Formula & Space group & experiment & Functional & Remark & Result \\
\hline
Ir-Pb compound IrPb & Cmcm, No. 63 & - & r2SCAN & - & theoretical density 15.78 g/cm^3; mean nearest-neighbour (NN) spacing 2.778 angstrom; cell length a 4.140 angstrom; unit-cell parameter b 7.176 angstrom; unit cell dimension c 5.657 angstrom; mean bond length between the Pb site and its 6 nearest neighbours 2.778 angstrom \\
La-Ir-Au-Sn compound LaIrAuSn$_2$ & P2$_1$/m, No. 11 & - & r2SCAN & - & theoretical density 11 g/cm^3 \\
Ni$_4$Zn$_3$Ge (nickel zinc germanide) & C2/m, No. 12 & - & r2SCAN & - & theoretical density 8.91 g/cm^3; energy relative to competing phases 17 meV per atom; atomization energy per atom 3.60 eV per atom; density of states at the Fermi level 0.57 per eV per atom \\
ZnGa2ON2 & P3m1 & - & r2SCAN+rVV10 & - & theoretical density 6.02 g/cm^3; energy relative to competing phases 14 meV per atom; atomization energy per atom 4.39 eV per atom \\
Li-Pr-Zn compound LiPr$_2$Zn$_{16}$ & R3m, No. 160 & - & r2SCAN & - & theoretical density 7.27 g/cm^3; energy relative to competing phases 1 meV per atom; density of states at the Fermi level 0.31 per eV per atom \\
LaZr$_2$VO$_8$ (lanthanum zirconium vanadium oxide) & I-42m, No. 121 & - & r2SCAN & - & theoretical density 5.50 g/cm^3; energy relative to competing phases 106 meV per atom; atomization energy per atom 6.97 eV per atom \\
Mg$_2$InB$_2$ (magnesium indium boride) & P-6m2, No. 187 & - & r2SCAN & - & theoretical density 4.26 g/cm^3; energy relative to competing phases 25 meV per atom; atomization energy per atom 3.78 eV per atom; density of states at the Fermi level 0.15 per eV per atom \\
amorphous Ta$_{0.72}$Ba$_{0.28}$O$_{2.08}$ & - & - & r2SCAN+rVV10 & a learned potential made the glass & mass per unit volume 7.15 g/cm^3 \\
lanthanum oxyhydride & P4/nmm, No. 129 & - & r2SCAN+rVV10 & - & theoretical density 5.61 g/cm^3; energy relative to competing phases 11 meV per atom; atomization energy per atom 5.57 eV per atom \\
HfPd3Zn2 & P4/mmm & - & r2SCAN & - & theoretical density 11.21 g/cm^3; mean nearest-neighbour (NN) spacing 2.706 angstrom; cell length a 3.298 angstrom; unit cell dimension c 8.559 angstrom; mean bond length between the Hf site and its 12 nearest neighbours 2.893 angstrom \\
amorphous Ta$_{0.63}$Ti$_{0.37}$O$_{2.31}$ & - & - & r2SCAN+rVV10 & a learned potential made the glass & mass per unit volume 6.44 g/cm^3 \\
Sc$_{10}$ZrO$_2$N$_{10}$ & C2/m, No. 12 & - & r2SCAN & - & theoretical density 4.36 g/cm^3; energy relative to competing phases 40 meV per atom; atomization energy per atom 6.68 eV per atom \\
YMgIn & P63/mmc & - & r2SCAN & - & theoretical density 5.06 g/cm^3; energy relative to competing phases 63 meV per atom; atomization energy per atom 3.20 eV per atom; density of states at the Fermi level 0.18 per eV per atom \\
InGa$_3$Sb$_4$ (indium gallium antimonide) & I-43m, No. 217 & - & r2SCAN+rVV10 & - & theoretical density 5.63 g/cm^3; energy relative to competing phases 8 meV per atom; atomization energy per atom 3.06 eV per atom \\
Y$_2$Bi$_2$O (yttrium bismuth oxide) & C2/m, No. 12 & - & r2SCAN+rVV10 & - & theoretical density 7.95 g/cm^3; energy relative to competing phases 94 meV per atom; atomization energy per atom 5.17 eV per atom; density of states at the Fermi level 0.20 per eV per atom \\
CaCu2O4 & I41/a & - & PBEsol & - & theoretical density 5.06 g/cm^3; energy relative to competing phases -70 meV per atom \\
MgAu$_2$S$_2$ (magnesium gold sulfide) & C222, No. 21 & - & r2SCAN+rVV10 & - & theoretical density 7.13 g/cm^3; energy relative to competing phases 124 meV per atom; atomization energy per atom 3.71 eV per atom \\
Ba2SnBiSb & Pmmn & - & r2SCAN+rVV10 & - & theoretical density 6.55 g/cm^3 \\
Y$_5$TiN$_4$ (yttrium titanium nitride) & C2/m, No. 12 & - & r2SCAN & - & theoretical density 5.39 g/cm^3; energy relative to competing phases 195 meV per atom; atomization energy per atom 5.84 eV per atom; density of states at the Fermi level 0.38 per eV per atom \\
CsAgCuVTe$_4$ & Ama2, No. 40 & - & r2SCAN+rVV10 & - & theoretical density 5.54 g/cm^3; atomization energy per atom 3.38 eV per atom \\
amorphous Sb-Se-Te (30 at.% Se and 10 at.% Te, balance Sb) & - & - & r2SCAN+rVV10 & a learned potential made the glass & mass per unit volume 5.79 g/cm^3 \\
chalcopyrite silver gallium telluride & - & density 6.05 g/cm³ (chalcopyrite, X-ray), cohesive energy 2.81 eV per atom (mass spectrometry) & r2SCAN+rVV10 & - & theoretical density 5.96 g/cm^3; energy relative to competing phases -25 meV per atom; atomization energy per atom 3.10 eV per atom \\
Ge2N & P21/c & - & r2SCAN & - & theoretical density 5.17 g/cm^3; energy relative to competing phases 86 meV per atom; atomization energy per atom 4.19 eV per atom \\
HfInPo & P4/nmm, No. 129 & - & r2SCAN+rVV10 & - & theoretical density 11.22 g/cm^3; energy relative to competing phases 121 meV per atom; atomization energy per atom 4.26 eV per atom; density of states at the Fermi level 0.48 per eV per atom \\